{"formula": "TiIr", "sg": "P4/mmm", "case": "-1.6% uniaxial strain along [001]", "xc": "PBEsol+DMFT", "electronic specific heat coefficient C_el/T [mJ/(mol K²)]": 5.736}
{"formula": "Cd2LaRh", "sg": "No. 63", "case": "uniaxial [010] strain of +3%, laterally clamped", "xc": "PBEsol+DMFT", "electronic specific heat coefficient C_el/T [mJ/(mol K²)]": 5.880}
{"formula": "Ti2CrCo", "sg": "No. 225", "xc": "PBEsol+DMFT", "electronic specific heat coefficient C_el/T [mJ/(mol K²)]": 16.340}
{"formula": "PdInSb", "sg": "No. 69", "xc": "PBEsol+DMFT", "electronic specific heat coefficient C_el/T [mJ/(mol K²)]": 2.502}
{"formula": "TiMoSi4", "sg": "No. 12", "case": "(100) surface plane, d_slab = 13.5 Å", "xc": "PBEsol+DMFT", "electronic specific heat coefficient C_el/T [mJ/(mol K²)]": 9.264}
{"formula": "W3Co", "sg": "No. 223", "xc": "PBEsol+DMFT", "electronic specific heat coefficient C_el/T [mJ/(mol K²)]": 14.544}
{"formula": "Ti2VSn2S10", "sg": "No. 12", "xc": "PBEsol+DMFT", "electronic specific heat coefficient C_el/T [mJ/(mol K²)]": 46.09}
{"formula": "ordered TaMo0.5W1.5", "sg": "No. 65", "xc": "PBEsol+DMFT", "electronic specific heat coefficient C_el/T [mJ/(mol K²)]": 3.510}